NiPdSi (P4/nmm) by PBEsol+DMFT -> γel 3.195 mJ/(mol K²)
MnIrO4 (Cmmm) by r2SCAN+U -> E_hull 11 meV atom⁻¹, density of states at the Fermi level 0.21 per eV per atom, Sommerfeld constant without mass enhancement 2.94 mJ/(mol K²), mass per unit volume 8.42 g/cm3, formation energy with SOC -1.445 eV/atom
Hf2Mo (Cmcm), uniaxial [010] strain of -1% by PBEsol+DMFT -> γel 8.184 mJ/(mol K²)
NbCo2Sb (Fm-3m) by PBEsol+DMFT -> γel 21.492 mJ/(mol K²)